- RhSnBi (space group F-43m): r2SCAN meta-GGA PDOS(EF) of rhodium 4d orbitals per eV per atom of Rh 0.55, PDOS(EF) of tin 5s orbitals per eV per atom of Sn 0.15, PDOS(EF) of tin 5p orbitals per eV per atom of Sn 0.44, PDOS(EF) of bismuth 6s orbitals per eV per atom of Bi 0.10, PDOS(EF) of bismuth 6p orbitals per eV per atom of Bi 0.41
- orthorhombic perovskite HfBaS3: r²SCAN shifted to the HSE06 gap calculated excess of the optical onset over the energy gap 0.10 eV, optical absorption edge at 10 μm⁻¹ (direct transitions only) 2.51 eV, direct absorption coefficient at 589 nm 0.18 per μm, photovoltaic efficiency limit of a 0.5 μm film from direct optical transitions 18.6 %
- MgNb2O6(100) [Pbcn]/HfZrO4(102) [P2_1] [ferroelectric hafnia (210)] interface: r²SCAN+rVV10 work of separation (WoS) 2.13 J m-2, closest atomic contact across the interface 1.95 Å, interfacial dipole shift -1.38 eV
- Ag6Se2S (space group C2/c, #15): r2SCAN meta-GGA (remark: elastically unstable) C44 -2.0 GPa, C55 11.5 GPa, C66 -0.6 GPa, C15 -8.8 GPa, C25 -3.0 GPa, C35 -6.5 GPa
- Ni7MgP2 (space group I4/mmm, #139): r2SCAN meta-GGA spectral extent of optical hyperbolicity 0.00 eV, ⟨ε2^inter⟩ (800–2500 nm) 39
- TaIn2Br6 (space group P-1, #2): r²SCAN+rVV10 magnetization M 0.00 μB per atom
- Sr2AgSn3 (space group Fmmm): r2SCAN meta-GGA PDOS(EF) of strontium 4d orbitals per eV per atom of Sr 0.29, PDOS(EF) of silver 4d orbitals per eV per atom of Ag 0.022, PDOS(EF) of tin 5s orbitals per eV per atom of Sn 0.017, PDOS(EF) of tin 5p orbitals per eV per atom of Sn 0.23
- ordered SrZn0.5Cd0.5OTe (space group Cm, #8): MS2 (remark: doubtful: it includes the strain energy of another functional's geometry) E_f -1.60 eV per atom
- MgRh4CuGa2 (space group P4/mmm): r2SCAN meta-GGA spectral extent of optical hyperbolicity 0.00 eV, ⟨ε2^inter⟩ (800–2500 nm) 28
- NbW2Se4Te2 (space group P3m1, #156): r²SCAN+rVV10 E_f -0.51 eV per atom
- SnZn2PdSr (space group Imm2, #44): r2SCAN meta-GGA Fermi-level density of states g(EF) in the presence of SOC 0.37 per eV per atom
- Sn2PdSr2 (space group C2/m, #12): r2SCAN meta-GGA unscreened Drude plasma energy 2.99 eV, lowest of the three principal unscreened plasma energies 2.23 eV, lowest plasmon energy ħω_pl 11.48 eV, fraction of incident sunlight absorbed by an opaque specimen 52 %, visible light transmittance of a 10 nm film 30 %, spectral extent of optical hyperbolicity 0.00 eV
- ordered InSe0.5S0.5 (space group R3m, #160): r²SCAN with spin–orbit coupling (remark: The undoped crystal's own electrons and holes change the coefficient by 10 μV/K or more up to 10¹⁸ per cm³ at 300 K, up to 10¹⁹ at 600 K and up to 10²⁰ at 900 K, and the second set's often at heavier doping and lower temperature too. Those values, of which some even have their sign reversed, hang on the gap, and on giving electrons and holes the same relaxation time. r2SCAN usually makes a gap too narrow. HSE06 gives these bands a gap of 0.49 eV) Seebeck coefficient S of the undoped material at 300 K -21 μV/K, Seebeck coefficient S of the undoped material at 600 K -41 μV/K, Seebeck coefficient S of the undoped material at 900 K -58 μV/K
- Pt2NiAg (space group R-3m): r2SCAN meta-GGA magnetization M 0.38 μB per atom
- VBiBa2N4 (space group P4mm, #99), 8 GPa: DFT (PBEsol) atomic volume 16.3 Å³ per atom
- VMn2Br6 (space group C2/m, #12): r²SCAN+U+rVV10 hole DOS effective mass 5.3 m_e, NV (300 K) 3e+20 cm⁻³, valence-band separation Ev1 − Ev2 within the VBM spin channel 0.08 eV
- MgZnF4 (space group C2/m): r²SCAN+rVV10 shifted to the HSE06 gap long-wavelength index of refraction 1.43, high-frequency dielectric constant ε∞ 2.03, 589 nm refractive index 1.43, long-wavelength Δn 0.039, birefringence value (Δn) at λ = 589 nm 0.040, Abbe number 100 [measured: MgZnF4 (phase not stated): refractive index 1.41 (single crystal, at 589 nm, along c)]
- C10H5BrO3 (space group P-1, #2): r²SCAN+rVV10 electron DOS mass mde 5.9 m_e, effective density of states for electrons at T = 300 K 3.6e+20 cm⁻³, energy separation to the next conduction band 0.05 eV, hole eff. mass 7.9 m_e, hole DOS effective mass 6.7 m_e, NV (300 K) 4.4e+20 cm⁻³
- NiAs-type PtBi (space group P63/mmc), dilute Mn solute: r2SCAN meta-GGA (remark: it replaces Bi; with a chemical potential of -0.56 eV for the replaced atom) enthalpy of dissolution of the solute from its elemental form -0.67 eV
- Sn3In4O12 (space group P1, #1), vacancy on the O sublattice (V_O), 1a site at (0.57, 0.1, 0.46): r²SCAN with HSE06 band edges (remark: further charges may be stable) ε(+1/+2) − Ev 2.71 eV, Ec − ε(+1/+2) 0.04 eV, ε(0/+1) − Ev 2.74 eV, Ec − ε(0/+1) 0.01 eV
- Ca2Pt4Ge3Bi (space group P-4m2): r2SCAN meta-GGA reflectivity for light of wavelength 450 nm 37 %, reflectivity for light of wavelength 550 nm 53 %, reflectivity for light of wavelength 633 nm 62 %, reflectivity for light of wavelength 650 nm 63 %
- Al2CuCo3 (space group P4mm, #99), +3% biaxial strain parallel to (001), zero out-of-plane strain: HSE06 hybrid DFT density of electronic states g(E) within roughly 0.2 eV on either side of the Fermi level 0.264 states/eV per atom, spin polarization P close to the Fermi level -14.90 %, maximum site-projected spin moment 1.900 μ_B, elastic strain energy 12.73 meV/atom, avg. in-plane stress (+ = tension) 6.078 GPa
- InLa4C (space group Cmcm, #63): r2SCAN meta-GGA (remark: elastically unstable) C44 -26.5 GPa, C55 28.2 GPa, C66 28.3 GPa
- NaTi2(AsO4)3 (space group R-3c): r²SCAN shifted to the HSE06 gap long-wavelength index of refraction 1.83, high-frequency dielectric constant ε∞ 3.36, 589 nm refractive index 1.88, long-wavelength Δn 0.001, birefringence value (Δn) at λ = 589 nm 0.001, Abbe number 26